Calculated properties

- As$_3$B$_2$PSb$_2$ (Cm): DFT (r2SCAN) formation energy per atom 0.09 eV/atom
- In$_2$Sn (C2/m): PET-MAD-S 1.6 (machine-learned potential) formation energy per atom 0.07 eV/atom
- BrCsF$_2$ (R$\bar{3}$m): RPA@r²SCAN formation energy per atom -1.85 eV/atom
- CdMgTe$_6$Zn$_4$ (P3m1): SevenNet-0 (machine-learned potential) formation energy per atom -0.55 eV/atom
- MnO$_{13}$Te$_6$ (R$\bar{3}$): r²SCAN+U formation energy per atom -1.27 eV/atom
- BrFOSn$_2$ (Cmme): DFT-LDA formation energy per atom -1.61 eV/atom
- Cd$_2$Hg$_2$Se$_3$Te (Pm): PET-MAD-S 1.6 (machine-learned potential) formation energy per atom -0.48 eV/atom
- Cr$_3$Rb$_3$S$_5$Se (Cm): MACE-MPA-0 (machine-learned potential) formation energy per atom -0.86 eV/atom
- In$_8$Li$_2$Pt (P4/mmm): DFT (r2SCAN) formation energy per atom -0.30 eV/atom
- F$_4$FeNi (Pnc2): r²SCAN+U formation energy per atom -2.40 eV/atom
- Pb6SnSTe6 (R3m): DFT (PBEsol) formation energy per atom -0.38 eV/atom
- Hf$_2$O$_{11}$Sr$_4$Ti$_2$ (Pm): r²SCAN+D3(BJ)-ATM (remark: doubtful: it includes the strain energy of another functional's geometry) formation energy per atom -3.42 eV/atom
- crednerite CuMnO$_2$: DFT (r2SCAN) formation energy per atom -1.50 eV/atom
- Au$_3$PdSr$_3$ (C2/m): DFT (r2SCAN) formation energy per atom -0.77 eV/atom
- La$_3$Zn (P4/mmm): DFT (r2SCAN) formation energy per atom -0.19 eV/atom
- Cu2ZnSiTe3S (Cm): r²SCANh formation energy per atom -0.36 eV/atom
- Au$_2$HgSSe$_3$Sn (Cm): DFT (PBEsol) formation energy per atom -0.11 eV/atom
- BiNaO$_6$Sn$_2$ (P4/mmm): DFT (r2SCAN) formation energy per atom -1.62 eV/atom
- Ga$_2$Se$_2$Te (P1): PET-OMat-S (machine-learned potential) formation energy per atom -0.49 eV/atom
- Cl$_6$InKNa$_2$ (R3): r²SCAN+rVV10 formation energy per atom -1.90 eV/atom
- AsGa$_2$N$_2$Sb (P3m1): PET-MAD-S 1.6 (machine-learned potential) formation energy per atom 0.23 eV/atom
- Hf$_2$Li$_2$MgN$_4$ (Pm): DFT (r2SCAN) formation energy per atom -1.44 eV/atom
- B2 LuMg (Pm-3m): DFT (r2SCAN) formation energy per atom -0.04 eV/atom
- In$_3$Sr$_2$Zn (Cm): DFT (r2SCAN) formation energy per atom -0.53 eV/atom